Calculated properties

According to SCAN, La3RuSb [Pm-3m] has a volume of the unit cell of 157.8 Å³, a number of formula units Z of 1 and a volume per atom of 31.56 Å³. According to GFN1-xTB (tight binding), In6P3As2Sb [P3m1] has a volume of the unit cell (12 atoms) of 338.1 Å³. According to DFT-LDA, BN [P-6m2] has a volume of the unit cell (Z = 2) of 34.63 Å³. According to AM05, MgHgSe2 [R3m] has a volume of the unit cell (hexagonal axes) of 338.5 Å³ and a number of formula units Z of 3. According to MS1, FeSi-type ReSi has a volume of the unit cell of 107.5 Å³ and a number of atoms in the cell of 8. At the r²SCAN level, HgMgSeTe [R3m] shows a volume of the unit cell (hexagonal axes, 12 atoms) of 376.4 Å³. According to r²SCAN, Sc11Ga20TcO48 [F222] has a volume of the unit cell of 3434 Å³, a number of atoms in the cell of 320 and a volume per atom of 10.73 Å³. According to HSE, K6Ag2IBr3 [C2] has a volume of the unit cell of 985.2 Å³ and a number of atoms in the cell of 24. According to r²SCAN, Tc3Al3Ge2Si [C2] has a volume of the unit cell of 249.3 Å³ and a number of atoms in the cell of 18. According to HSE, NaLiMgSiTe4 [P21/m] has a volume of the unit cell (Z = 2) of 533.0 Å³ and a volume per atom of 33.31 Å³. According to MS1, 4H-SiC [P63mc] has a volume of the unit cell (8 atoms) of 83.21 Å³. At the r2SCAN+U level, Mg8V5O16 [P-1] shows a volume of the unit cell (Z = 1) of 294.4 Å³ and a volume per atom of 10.15 Å³. At the r²SCAN level, NaHgAs [P63/mmc] shows a volume of the unit cell of 149.9 Å³ and a number of atoms in the cell of 6. At the HSEsol+SOC level, YCdIn2 [C2/m] shows a volume of the unit cell (8 atoms) of 185.0 Å³. According to GGA-PBEsol, Ta3Ag2 [Fmmm] (remark: doubtful: it relaxed to a cell whose proportions differ from the given one's by over 8%) has a volume of the unit cell of 343.3 Å³ and a number of atoms in the cell of 20. At the r²SCAN level, NaInNb(PO4)3 [R3c] shows a volume of the unit cell (hexagonal axes, Z = 6) of 1482 Å³.